Computed values

[HSE06] BaCaRuBO₆ in F4̄3m (remark: not the ground state): magnetic moment per formula unit = 3.0 μB
[r²SCAN+rVV10] MnSn₂Se₄ in R3̄m: magnetic moment per formula unit = 0.00 μB
[r2SCAN] TiRu₂Al₂ in I4/mmm: magnetic moment per formula unit = 0.00 μB
[r2SCAN] VFeOsAl in F4̄3m: magnetic moment per formula unit = 0.00 μB
[r²SCAN+rVV10] Ti₅Fe₄Ir in P4/mmm (remark: doubtful): magnetic moment per formula unit = 1.53 μB
[r2SCAN] MgO2 in P-6m2: magnetic moment per formula unit = 0.00 μB
[r²SCAN+rVV10] InSbS₃ in P2₁/m: magnetic moment per formula unit = 0.00 μB
[r2SCAN] RuCoNi₃Ag₃ in P1 (remark: another spin order may be lower): magnetic moment per formula unit = 5.76 μB
[r2SCAN] Na₄PaU₃S₈ in R3̄m: magnetic moment per formula unit = 0.00 μB
[BEEF-vdW] PdFeOTe in P4/nmm (remark: other calculations of this phase find no net moment): magnetic moment per formula unit = 3.17 μB
[HSE06] Nb₂Co₃Cu in Ama2 (remark: another spin order may be lower): magnetic moment per formula unit = 6.59 μB
[r²SCAN+U] SrBi₄Fe₅O₁₅ in P1: magnetic moment per formula unit = 4.0 μB
[r²SCAN+rVV10] Hg₂TeS in P3m1: magnetic moment per formula unit = 0.00 μB
[r2SCAN] AuInHfO5 in P4212: magnetic moment per formula unit = 0.00 μB
[r2SCAN] Zr₃Cu₃Sn₃H₂ in P6̄2m: magnetic moment per formula unit = 0.00 μB
[r2SCAN] BaTaS3 in P63/mmc: magnetic moment per formula unit = 0.00 μB
[r²SCAN+rVV10] Bi₂WO₅(O₂) in Pca2₁: magnetic moment per formula unit = 0.00 μB
[r²SCAN+U] Ba₂CoF₆ in C2/m: magnetic moment per formula unit = 0.00 μB
[r²SCAN+rVV10] PtSeS in P2/m: magnetic moment per formula unit = 0.00 μB
[r2SCAN] SrPdH₃ in Pm3̄m: magnetic moment per formula unit = 0.00 μB
[r²SCAN+rVV10] monoclinic europium oxyhydroxide (remark: the magnetic order is undecided): magnetic moment per formula unit = 0.00 μB
[r2SCAN] CaPbSn in Cmcm: magnetic moment per formula unit = 0.00 μB
[r²SCAN+rVV10] Fe₂PdS₄ in C2/m: magnetic moment per formula unit = 0.00 μB
[r²SCAN+rVV10] Nb3WSe8 in P63/mmc: magnetic moment per formula unit = 0.00 μB